Compound; Space group; System; Functional; Remark; Result; expt.
triclinic K4P4O12·2H2O; P-1; -; DFT-r2SCAN; -; "energy above hull 30 meV/atom; cohesive energy 4.66 eV/atom; density 2.30 g/cm³"; K4P4O12(H2O)2 (amorphous): density 2.264 g/cm³ (287.65 K, printed as specific gravity)
cerussite (lead carbonate); -; F(O), 8d: 0.09, 0.04, 0.82; r2SCAN with HSE06 band edges; -; "transition level above valence band (+1/-1) 3.17 eV; transition level below conduction band (+1/-1) 1.46 eV"; -
tetragonal Ti2MnCo; P4/mmm; -; DFT-r2SCAN; -; "interband ε2 (3 eV) 25; interband ε2 (5 eV) 11"; -
tetragonal MgTa2Ru5B2; P4/mbm; -; DFT-r2SCAN; -; "mean Bader basin volume (Mg) 4.7 Å³; mean Bader basin volume (Ta) 13.1 Å³; mean Bader basin volume (Ru) 16.8 Å³; mean Bader basin volume (B) 7.1 Å³"; -
orthorhombic In3AlP2As2; Pmm2; -; DFT-PBEsol; -; volume 25 Å³/atom; -
Fr3HBr2; P-3m1; -; DFT-PBEsol; without LO-TO splitting; highest zone-center phonon 520 cm-1; -
orthorhombic Sr2YGaCr2O7; Ima2; -; DFT-HSE06; -; sizes of the largest moments within atomic spheres (Cr) 2.79 μB; -
orthorhombic Ba2ZrF8; Pnma; -; DFT-HSE06; -; calculated band gap 8.5 eV; -
orthorhombic Ca3Pd2Bi3; Cmcm; -; r2SCAN+rVV10; -; "interband ε2 (3 eV) 11; interband ε2 (5 eV) 7.1"; -
trigonal Sc3ZrC2Se2; P3m1; -; DFT-r2SCAN; -; "reflectance (450 nm) 38 %; reflectance (550 nm) 40 %; reflectance (633 nm) 42 %; reflectance (650 nm) 41 %"; -
RbCuScCl6; C2; -; r2SCAN+rVV10 shifted to the HSE06 gap; -; "refractive index at long wavelengths 1.71; electronic permittivity 2.93; refractive index at 589 nm 1.75; birefringence at long wavelengths 0.105; birefringence at 589 nm 0.128; Abbe number 23"; -
rhombohedral Bi2TeS2; R-3m; -; HSE06+D3; -; formation energy -0.3 eV/atom; -
orthorhombic Sr2Cr2O5; Pmmm; collinear AFM, moments changing sign from one (001) plane to the next; DFT (LDA); doubtful; "density of states within about 0.2 eV of the Fermi level 0.492 states/eV per atom; spin polarisation near the Fermi level -27.43 %; largest spin moment on one atom 2.308 μB"; -
monoclinic Y3Ga4Ge2; C2/m; -; DFT-r2SCAN; -; "interband ε2 (3 eV) 16; interband ε2 (5 eV) 9.6"; -
Cu2AgZn3; P4/mmm; -; DFT-r2SCAN; -; "mean Bader charge (Cu) -0.19 e; mean Bader charge (Ag) -0.25 e; mean Bader charge (Zn) 0.21 e"; -
tetragonal Pt4Pd3Si; I4/mmm; -; DFT-HSE06; -; calculated band gap 0.0 eV; -